DFT results

PET-OMat-S (machine-learned potential) run on Si4CGe3 (space group I-42m) finished: cell volume (16 atoms) = 292.4 Å³, volume per atom = 18.27 Å³
PBEsol run on double perovskite NbInBa2O6 finished: unit cell volume (40 atoms) = 565.2 Å³, volume per atom = 14.13 Å³